We ran r2SCAN+rVV10 on rhombohedral Mn₃PSe₈ (space group R3̄m) (remark: may be too low, without LO-TO splitting) and found that its highest phonon frequency is 338 cm-1.
We ran r²SCAN on cubic Ir₂Se₄Zn (space group Fd3̄m) and found that its highest phonon frequency is 255 cm-1, its highest longitudinal phonon frequency at gamma is 251 cm-1, its mean phonon frequency is 175 cm-1, its Debye temperature of the mean phonon frequency is 335 K, its widest phonon gap is 0 cm-1 and its zero point energy is 32.5 meV/atom.
We ran r²SCAN on hexagonal Co₃Ga₂Y (space group P6/mmm) and found that its highest phonon frequency is 292 cm-1, its mean phonon frequency is 168 cm-1, its Debye temperature of the mean phonon frequency is 323 K, its widest phonon gap is 0 cm-1, its zero point energy is 31.3 meV/atom and its isochoric specific heat at 298 K is 0.348 J/(g K).
We ran r2SCAN+rVV10 on tetragonal Ba₂OP₂Sr₂ (space group I4/mmm) and found that its highest phonon frequency is 444 cm-1, its highest longitudinal phonon frequency at gamma is 387 cm-1, its mean phonon frequency is 152 cm-1, its Debye temperature of the mean phonon frequency is 292 K, its widest phonon gap is 67 cm-1 and its zero point energy is 28.3 meV/atom.
We ran r2SCAN+rVV10 on GeP3 (space group R-3m) and found that its highest phonon frequency is 435 cm-1, its mean phonon frequency is 248 cm-1, its Debye temperature of the mean phonon frequency is 476 K, its widest phonon gap is 50 cm-1, its zero point energy is 46.1 meV/atom and its isochoric specific heat at 298 K is 0.526 J/(g K).
When rhombohedral B₂MnO₆Sr (space group R3̄) is calculated with r2SCAN+U, the highest phonon frequency is 1353 cm-1, the highest longitudinal phonon frequency at gamma is 1334 cm-1, the mean phonon frequency is 531 cm-1, the Debye temperature of the mean phonon frequency is 1018 K, the widest phonon gap is 222 cm-1 and the zero point energy is 98.7 meV/atom.
We ran r²SCAN on orthorhombic Ba₂F₂S₃V (space group Pnma) and found that its highest phonon frequency is 526 cm-1, its mean phonon frequency is 193 cm-1, its Debye temperature of the mean phonon frequency is 371 K, its widest phonon gap is 33 cm-1, its zero point energy is 36.0 meV/atom and its isochoric specific heat at 298 K is 0.397 J/(g K).
We ran r²SCAN on Ca3ZnON2 (space group P4/mmm) and found that its highest phonon frequency is 767 cm-1, its highest longitudinal phonon frequency at gamma is 767 cm-1, its mean phonon frequency is 292 cm-1, its Debye temperature of the mean phonon frequency is 561 K, its widest phonon gap is 58 cm-1 and its zero point energy is 54.4 meV/atom.
When layered perovskite F₄K₂Mg is calculated with r²SCAN, the highest phonon frequency is 552 cm-1, the highest longitudinal phonon frequency at gamma is 552 cm-1, the mean phonon frequency is 238 cm-1, the Debye temperature of the mean phonon frequency is 457 K, the widest phonon gap is 0 cm-1 and the zero point energy is 44.3 meV/atom.
We ran r²SCAN on monoclinic N₂Se₃Tb₄ (space group C2/m) and found that its highest phonon frequency is 682 cm-1, its highest longitudinal phonon frequency at gamma is 682 cm-1, its mean phonon frequency is 207 cm-1, its Debye temperature of the mean phonon frequency is 396 K, its widest phonon gap is 115 cm-1 and its zero point energy is 38.4 meV/atom.
We ran r2SCAN+rVV10 on orthorhombic As₂K₂Pd (space group Cmcm) and found that its highest phonon frequency is 291 cm-1, its highest longitudinal phonon frequency at gamma is 291 cm-1, its mean phonon frequency is 125 cm-1, its Debye temperature of the mean phonon frequency is 239 K, its widest phonon gap is 50 cm-1 and its zero point energy is 23.2 meV/atom.
When orthorhombic CdSeTeZn (space group I2₁2₁2₁) is calculated with r2SCAN+rVV10, the highest phonon frequency is 218 cm-1, the highest longitudinal phonon frequency at gamma is 218 cm-1, the mean phonon frequency is 126 cm-1, the Debye temperature of the mean phonon frequency is 241 K, the widest phonon gap is 0 cm-1 and the zero point energy is 23.4 meV/atom.
We ran r²SCAN on LaSb5O12 (space group R-3m) and found that its highest phonon frequency is 827 cm-1, its highest longitudinal phonon frequency at gamma is 811 cm-1, its mean phonon frequency is 364 cm-1, its Debye temperature of the mean phonon frequency is 698 K, its widest phonon gap is 52 cm-1 and its zero point energy is 67.7 meV/atom.
When monoclinic Mg₃S₂Se (space group Cc) is calculated with r²SCAN, the highest phonon frequency is 411 cm-1, the highest longitudinal phonon frequency at gamma is 411 cm-1, the mean phonon frequency is 230 cm-1, the Debye temperature of the mean phonon frequency is 440 K, the widest phonon gap is 24 cm-1 and the zero point energy is 42.7 meV/atom.
When GaNaO₆Si₂ clinopyroxene is calculated with r²SCAN, the highest phonon frequency is 1168 cm-1, the highest longitudinal phonon frequency at gamma is 1168 cm-1, the mean phonon frequency is 477 cm-1, the Debye temperature of the mean phonon frequency is 916 K, the widest phonon gap is 75 cm-1 and the zero point energy is 88.8 meV/atom.
We ran r2SCAN+rVV10 on orthorhombic K₂MnS₂ (space group Ibam) and found that its highest phonon frequency is 329 cm-1, its highest longitudinal phonon frequency at gamma is 329 cm-1, its mean phonon frequency is 162 cm-1, its Debye temperature of the mean phonon frequency is 312 K, its widest phonon gap is 64 cm-1 and its zero point energy is 30.2 meV/atom.
When MgCr2O6 (space group Amm2) is calculated with r2SCAN+U, the highest phonon frequency is 1110 cm-1, the highest longitudinal phonon frequency at gamma is 1110 cm-1, the mean phonon frequency is 435 cm-1, the Debye temperature of the mean phonon frequency is 834 K, the widest phonon gap is 226 cm-1 and the zero point energy is 80.9 meV/atom.
We ran r2SCAN+U on monoclinic CoMg₅O₆ (space group C2/m) and found that its highest phonon frequency is 678 cm-1, its highest longitudinal phonon frequency at gamma is 677 cm-1, its mean phonon frequency is 383 cm-1, its Debye temperature of the mean phonon frequency is 735 K, its widest phonon gap is 0 cm-1 and its zero point energy is 71.3 meV/atom.
When Mg5ZnO6 (space group C2/m) is calculated with r²SCAN, the highest phonon frequency is 696 cm-1, the highest longitudinal phonon frequency at gamma is 696 cm-1, the mean phonon frequency is 379 cm-1, the Debye temperature of the mean phonon frequency is 727 K, the widest phonon gap is 0 cm-1 and the zero point energy is 70.5 meV/atom.
When alpha-O₆SrTa₂ is calculated with r²SCAN, the highest phonon frequency is 911 cm-1, the mean phonon frequency is 355 cm-1, the Debye temperature of the mean phonon frequency is 681 K, the widest phonon gap is 41 cm-1, the zero point energy is 66.0 meV/atom and the isochoric specific heat at 298 K is 0.316 J/(g K).
When monoclinic Br₄CrLi (space group P2/m) is calculated with r2SCAN+U+rVV10, the highest phonon frequency is 344 cm-1, the highest longitudinal phonon frequency at gamma is 344 cm-1, the mean phonon frequency is 162 cm-1, the Debye temperature of the mean phonon frequency is 310 K, the widest phonon gap is 46 cm-1 and the zero point energy is 30.1 meV/atom.
When monoclinic Fe₃O₁₄P₄Sr (space group P2₁/c) is calculated with r2SCAN+U, the highest phonon frequency is 1224 cm-1, the highest longitudinal phonon frequency at gamma is 1224 cm-1, the mean phonon frequency is 480 cm-1, the Debye temperature of the mean phonon frequency is 921 K, the widest phonon gap is 179 cm-1 and the zero point energy is 89.3 meV/atom.
When hexagonal H₃NdO₃ is calculated with r²SCAN, the highest phonon frequency is 3805 cm-1, the highest longitudinal phonon frequency at gamma is 3805 cm-1, the mean phonon frequency is 859 cm-1, the Debye temperature of the mean phonon frequency is 1648 K, the widest phonon gap is 3016 cm-1 and the zero point energy is 159.8 meV/atom.
We ran r²SCAN on double perovskite Ca₂InNbO₆ and found that its highest phonon frequency is 775 cm-1, its mean phonon frequency is 329 cm-1, its Debye temperature of the mean phonon frequency is 630 K, its widest phonon gap is 97 cm-1, its zero point energy is 61.1 meV/atom and its isochoric specific heat at 298 K is 0.517 J/(g K).